Simulation summary

| compound | symmetry | system | theory | result |
|---|---|---|---|---|
| orthorhombic Au₃SiBi | Imma, no. 74 | - | DFT (r2SCAN) | optical dielectric constant (real part, 633 nm) -5.3; imaginary dielectric function ε2(633 nm) 24 |
| monoclinic C₃H₉Cl₄SSb | C2/c, no. 15 | 121Sb Mössbauer parameters | r²SCAN+rVV10 | Sb IS vs. InSb -7.78 mm/s; quadrupolar coupling constant at the Sb nucleus 7.69 mm/s; EFG tensor eigenvalue Vzz for Sb -17.5 ×10²¹ V/m²; Sb-site field-gradient asymmetry parameter 0.22 |